First-principles data

ordered ScGa0.5Al0.5O3 (R3) | DFT (LDA) | unit-cell volume (hexagonal axes) 302.7 Å³ | number of atoms in the cell 30 | volume per atom 10.09 Å³
ThAg2In (Fm-3m) | DFT-r2SCAN | unit cell volume (Z = 4) 364.3 Å³
La2FePtN (P4/mmm) | DFT-r2SCAN | unit cell volume (5 atoms) 101.1 Å³ | volume per atom 20.21 Å³
TiHf3 (P4/mmm) | WC | cell volume V 81.29 Å³ | number of formula units Z 1 | volume per atom 20.32 Å³
ordered Cd0.5Zn0.5Te (Pmc2_1) | DFT-HSE06 | volume of the unit cell 256.2 Å³ | number of atoms in the cell 8
YCuSn (F-43m) | DFT-r2SCAN | cell volume V (12 atoms) 268.3 Å³
BaO (P4/nmm) | HSE06+D3 | volume of the conventional unit cell 81.60 Å³ | number of formula units Z 2
CsBiGeS4 (P21/c) | r2SCANh | volume of the unit cell (28 atoms) 834.4 Å³